Computed values

formula; symmetry; theory; remark; result
wurtzite InSb; P63mc; DFT (LDA); -; volume of the unit cell (4 atoms) 133.9 Å³
Mn4Os2TlTe2; I4/mmm; DFT (r2SCAN); -; volume of the conventional unit cell (18 atoms) 364.9 Å³
orthorhombic InGa2N3; Cmc21; r2SCAN+rVV10; -; "unit cell volume (Z = 4) 300.5 Å³; volume per atom 12.52 Å³"
tetragonal Sr4Sb2O; I4mm; hybrid DFT (HSE06); -; "volume of the unit cell 428.8 Å³; number of formula units Z 2"
orthorhombic Ti3Al5; Fmm2; MACE-MPA-0 (machine-learned potential); -; "unit-cell volume 526.5 Å³; number of atoms in the cell 32; volume per atom 16.45 Å³"
orthorhombic Mg2Rh2Hg; Cmcm; DFT (r2SCAN); -; "unit cell volume 341.0 Å³; number of formula units Z 4"
orthorhombic NaGd2F7; Immm; DFT-PBE; -; unit cell volume (Z = 2) 268.2 Å³
Cs2Pd2PtSe4; Fmmm; DFT (r2SCAN); -; cell volume V (36 atoms) 1068 Å³
K2CaH4; I4/mmm; MS-B86bl; -; "volume of the unit cell 296.0 Å³; number of formula units Z 2"
rhombohedral PtAgCu3; R3m; EAM (force field); -; unit cell volume (hexagonal axes, 15 atoms) 202.7 Å³
TiTaVO6; P42nm; r2SCAN+U; -; "cell volume 195.7 Å³; number of atoms in the cell 18"
orthorhombic LiIn2AlCl6; Imm2; r2SCAN+rVV10; -; unit-cell volume (20 atoms) 545.0 Å³
cubic Sc2RuIr; Fm-3m; TPSS; -; "unit cell volume 261.8 Å³; number of formula units Z 4"
tetragonal Cs2Li2SSe; P4mm; WC; -; "unit-cell volume 160.3 Å³; number of formula units Z 1"
In2SbAlP3As; Pm; DFT-PBEsol; -; unit cell volume (8 atoms) 198.8 Å³
anatase HfO2; -; SevenNet-0 (machine-learned potential); -; "cell volume 170.8 Å³; number of formula units Z 4"
MoInO4; Cmmm; r2SCAN+rVV10; -; "conventional cell volume 143.3 Å³; number of atoms in the cell 12"
tetragonal NbTi2MoN4; P4/mmm; PET-OMat-S (machine-learned potential); -; "conventional cell volume 81.34 Å³; number of atoms in the cell 8"
tetragonal Rh4Ni; I4/m; DFT-PBEsol; -; "cell volume V 129.5 Å³; number of atoms in the cell 10"
tetragonal BaSr8Ca4; I4/m; DFT-PBEsol; -; "unit cell volume 1246 Å³; number of atoms in the cell 26"
cubic ErPt2; Fd-3m; HSEsol; -; unit cell volume (Z = 8) 426.7 Å³
tetragonal MnRuPdSn; I-4m2; DFT (r2SCAN); -; "volume of the unit cell (8 atoms) 124.5 Å³; volume per atom 15.56 Å³"
tetragonal CsRbSnI6; I-4m2; LAK; doubtful; volume of the unit cell (Z = 2) 821.7 Å³
tetragonal W2MnPtNi2; P4mm; DFT-PBEsol; -; unit cell volume (Z = 1) 78.95 Å³